{"compound": "CuAg2In4", "space_group": "C2/m", "method": "DFT-r2SCAN", "DOS(E_F) [per eV per atom]": 0.36}
{"compound": "KAgHgBr5", "space_group": "C2/c", "method": "r2SCAN+rVV10", "⟨V_Bader⟩(K) [Å^3]": 22.6, "⟨V_Bader⟩(Ag) [Å^3]": 18.3, "⟨V_Bader⟩(Hg) [Å^3]": 26.4, "⟨V_Bader⟩(Br) [Å^3]": 37.4}
{"compound": "KYCuSe3", "space_group": "#11", "method": "r2SCAN+rVV10", "CIE 1976 lightness": 43, "a* (CIELAB colour)": 8, "b* (CIELAB color)": -11, "CIELAB chroma C*": 13}
{"compound": "FeCo2Ni", "space_group": "#119", "method": "DFT-r2SCAN", "average Bader charge of Fe [e]": 0.35, "average Bader charge of Co [e]": -0.03, "average Bader charge of Ni [e]": -0.30}
{"compound": "LuMoO4", "space_group": "#15", "method": "r2SCAN+U shifted to the HSE06 gap", "calculated offset of the absorption onset above the band gap [eV]": 0.73, "direct absorption onset at α = 10 μm⁻¹ [eV]": 3.95, "optical absorption coefficient for vertical transitions at a wavelength of 589 nm [per μm]": 0.64, "ideal solar cell efficiency for a 0.5 μm thick absorber with direct absorption only [%]": 9.6}
{"compound": "AgIn4AlSe8", "space_group": "P-42m", "system": "at 600 K", "method": "r2SCAN+rVV10", "ω at 50% κ_ph accumulation [cm^-1]": 26, "ω at 90% κ_ph accumulation [cm^-1]": 66}
{"compound": "galena (PbS)", "system": "(111) biaxial strain, ε = +2%", "method": "WC", "strain energy E_s [meV per atom]": 5.340, "mean in-plane stress σ_∥ (positive = tensile) [GPa]": 1.621}
{"compound": "Cu2BeSnSe4", "space_group": "I-4", "method": "r2SCAN + spin-orbit coupling", "remark": "The undoped crystal's own electrons and holes change the coefficient by 10 μV/K or more up to 10¹⁸ per cm³ at 600 K and up to 10¹⁹ at 900 K, and the second set's often at heavier doping and lower temperature too. Those values, of which some even have their sign reversed, hang on the gap, and on giving electrons and holes the same relaxation time. r2SCAN usually makes a gap too narrow. HSE06 gives these bands a gap of 1.12 eV", "intrinsic Seebeck coefficient at 300 K [μV K⁻¹]": -559, "intrinsic Seebeck coefficient at 600 K [μV K⁻¹]": -268, "intrinsic Seebeck coefficient at 900 K [μV K⁻¹]": -170}